Compound & Symmetry & Theory & Result \\
\hline
NaBaO$_{3}$ & C2/m & a learned potential, harmonic, on a structure that the potential relaxed and DFT didn't & wavenumber of the lowest-lying q = 0 optical phonon computed with an ML potential (negative for an unstable mode) 69 cm^-1; highest zone-centre mode wavenumber from an ML force field neglecting LO/TO splitting 870 cm^-1; lowest phonon frequency at cell-doubling wavevectors from a machine-learning potential (negative if imaginary) 33 cm^-1; frequency of the most unstable phonon mode with a machine-learned interatomic potential (negative, or 0 if all modes are stable) 0 cm^-1; upper limit of the phonon spectrum predicted by an ML potential 873 cm^-1; MLIP-predicted mean phonon wavenumber 262 cm^-1 \\
NbRuCoAl & F-43m & PET-OMat-S (machine-learned potential) & polycrystalline longitudinal sound velocity 6.043 km/s; shear sound speed (polycrystalline) 3.020 km/s; elastic-constant Debye temperature T$_{D}$ 416.4 K \\
LaRhPdSn & P$\bar{6}$m2 & r2SCAN & shortest Rh–Sn bond length 2.70 Å; shortest Pd–Sn bond length 2.77 Å; shortest La–Rh bond length 2.99 Å; shortest La–Pd bond length 3.12 Å \\
YAu$_{3}$Ga$_{2}$ & C2/m & r2SCAN & 11 component of the elastic stiffness tensor in Voigt notation 144 GPa; 12 component of the elastic stiffness tensor in Voigt notation 92.5 GPa; 13 component of the elastic stiffness tensor in Voigt notation 77.7 GPa; 22 component of the elastic stiffness tensor in Voigt notation 154 GPa; 23 component of the elastic stiffness tensor in Voigt notation 74.4 GPa; 33 component of the elastic stiffness tensor in Voigt notation 182 GPa \\